Computed values

GFN1-xTB (tight binding) run on SiSn (space group F-43m) finished: volume of the conventional unit cell = 219.7 Å³, number of formula units Z = 4
r2SCAN run on La3Ga5NbO14 (space group C2) finished: volume of the conventional unit cell (46 atoms) = 611.3 Å³
PBE run on GeSi2O6 (space group I2_12_12_1) finished: volume of the conventional unit cell = 567.4 Å³, number of formula units Z = 4
PET-OMAD-S (machine-learned potential) run on cubic calcium titanate finished: volume of the conventional unit cell = 56.61 Å³, number of atoms in the cell = 5
PBEsol run on α-tin (space group Fd-3m) finished: volume of the conventional unit cell (8 atoms) = 279.5 Å³, volume per atom = 34.94 Å³
r2SCAN run on K2BaAu3Bi3 (space group P6_3/mcm) finished: volume of the conventional unit cell = 607.0 Å³, number of atoms in the cell = 18
r2SCAN run on CaCu2Si (space group R-3m) finished: volume of the conventional unit cell (hexagonal axes) = 214.7 Å³, number of formula units Z = 3, volume per atom = 17.89 Å³
PBE run on ordered W0.5Mo0.5 (space group R-3m) finished: volume of the conventional unit cell (hexagonal axes, 6 atoms) = 97.83 Å³